Computed values

With r2SCAN, we obtain for orthorhombic intermetallic Ca<sub>5</sub>MgPd<sub>6</sub> (Immm, #71) an interband ε2 (0.5 eV) of 70, an interband ε2 (0.75 eV) of 58, an interband ε2 (1 eV) of 41, an interband ε2 (1.25 eV) of 21, an interband ε2 (1.5 eV) of 11 and an interband ε2 (2 eV) of 6.3. Calculations on hexagonal intermetallic Ta<sub>2</sub>PdAl<sub>3</sub> (P6<sub>3</sub>/mmc, #194) with r2SCAN yield an interband ε2 (3 eV) of 14 and an interband ε2 (5 eV) of 9.6.